Computed values

Compound, Space group, System, Method, Remark, Result
BaYPd10, Pmmm, -, r2SCAN, -, unscreened Drude plasma frequency ħω_p 3.89 eV; lowest unscreened intraband plasma energy over electric-field directions 2.98 eV; lowest plasmon energy 7.38 eV; localised surface plasmon Q factor (−ε1/ε2) for 633 nm light 0.31; opaque-surface solar absorptance α_sol 38 %; T_vis of a 10 nm film 25 %
triclinic KCr2F12, #2, -, HSE06, -, theoretical energy gap 0.00 eV
monoclinic Y8MnFe4Sc2GaO24, #9, transition: Néel, "r²SCAN fit to orders, Monte Carlo", -, Néel temperature TN from a fit to the energies of magnetic orderings 357 K
orthorhombic CaYAgTe3, #63, -, r²SCAN+rVV10, -, electron effective mass along a 0.32 m_e; me* along c 1.5 m_e; me* along b 1.6 m_e
tetragonal double perovskite Sr2ZnWO6, -, -, r2SCAN, -, pressure coefficient of the band gap dE_g/dP -14.1 meV/GPa; theoretical bandgap volume deformation potential αV 2.12 eV; bulk modulus −V(∂P/∂V) 151 GPa
cubic Co4Mn3Fe, #229, -, PBEsol+SOC, -, "near-Fermi-level density of states (DOS, window half-width ≈ 0.2 eV) 0.740 states/eV per atom; highest spin moment of any atom 2.819 Bohr magnetons; largest absolute orbital contribution to an atom's magnetic moment 0.054 Bohr magnetons"
trigonal K2PtC2, #164, -, r2SCAN, -, V/N 23.7 Å³ per atom
orthorhombic Bi2O2(TeO3), #39, holes, r²SCAN + spin-orbit coupling, -, thermopower at 600 K for a doping level of 1e+18 cm⁻³ 652 μV/K; thermopower at 600 K for a doping level of 1e+19 cm⁻³ 454 μV/K; thermopower at 600 K for a doping level of 1e+20 cm⁻³ 258 μV/K; thermopower at 600 K for a doping level of 1e+21 cm⁻³ 78 μV/K
monoclinic Sr2ZrF8, #12, -, r2SCAN, -, shortest Zr–F bond length 2.04 Å; shortest Sr–F bond length 2.46 Å
LaRhPd, Imma, -, r2SCAN, -, imaginary part of the interband dielectric function at 3 eV 19; imaginary part of the interband dielectric function at 5 eV 9.3
triclinic Na4GeO4, #2, -, r2SCAN, without LO-TO splitting, highest phonon wavenumber at q = 0 (without LO–TO splitting) 755 1/cm
NdSF(001)/WO3(001) interface, -, -, r²SCAN+rVV10, -, interfacial work of separation 0.496 J m-2; shortest interatomic distance across the interface 2.51 Å; interface dipole (ID) 0.563 eV
monoclinic Ca2Mg3Pt2Ga, #8, -, r2SCAN, -, zz component of the Ga electric-field-gradient tensor in its principal axis system 3.65 ×10²¹ V/m²; asymmetry parameter of the electric field gradient at Ga 0.78; Ga quadrupolar coupling magnitude 15.1 MHz; max. NQR freq. (Ga) 8.28 MHz
NbNiRu, Amm2, -, r2SCAN, -, average Bader volume of Nb 12.8 Å3; average Bader volume of Ni 12.5 Å3; average Bader volume of Ru 16.3 Å3
monoclinic AgFe(SeO4)2, #12, -, derived from the RPA on the spins' coupling (on r²SCAN+U's orbitals), -, EFM − E_AFM for the lowest antiparallel configuration (RPA) 6.9 meV per magnetic atom
tetragonal Ba2Ag3ZnAl4, #115, -, r2SCAN, -, unscreened Drude plasma frequency ħω_p 4.47 eV; lowest unscreened intraband plasma energy over electric-field directions 3.74 eV; lowest plasmon energy 10.30 eV; localised surface plasmon Q factor (−ε1/ε2) for 633 nm light 0.66; opaque-surface solar absorptance α_sol 34 %; T_vis of a 10 nm film 32 %